Calculated properties

## MgPd<sub>2</sub>Pt intermetallic [No. 123]
r²SCAN results
volume: 15.2 Å³ per atom